Simulation summary

compound	space group	theory	remark	result
Na8TbPaMo8O32	I-4	r²SCAN	-	unit cell volume 1492 Å³; number of formula units Z 2
Pd5CrAs	P4/mmm, no. 123	PET-OMat-S (machine-learned potential)	not the ground state	volume of the conventional unit cell 111.0 Å³; number of formula units Z 1
AlGa3La2	Fmmm, no. 69	r²SCAN	-	cell volume (48 atoms) 1167 Å³; volume per atom 24.32 Å³
MnGeN2	P63/mmc, no. 194	PBEsol	-	unit cell volume (Z = 2) 83.18 Å³; volume per atom 10.40 Å³
ZrMgK2S4	P2/m, no. 10	PET-MAD-S 1.6 (machine-learned potential)	-	unit cell volume 184.3 Å³; number of formula units Z 1
ZnTe	P63mc	LDA	-	cell volume V (Z = 8) 426.1 Å³
WSiGe	P3212	r²SCAN	-	cell volume 127.6 Å³; number of formula units Z 3
IrRuLaB2	F222, no. 22	r²SCAN	-	unit cell volume 608.8 Å³; number of atoms in the cell 40